Simulation summary

- C (Fd-3m), O on C's site next to Sn on C's site: DFT (r2SCAN) (2+/1+) thermodynamic transition level above the valence band edge -0.43 eV, (1+/0) thermodynamic transition level above the valence band edge 1.13 eV, (0/1−) thermodynamic transition level above the valence band edge 2.74 eV, (1−/2−) thermodynamic transition level above the valence band edge 3.83 eV
- triclinic ReSTe (P-1, triclinic), two-dimensional structure, 2L: HSEsol computed minimum vertical band gap 1.580 eV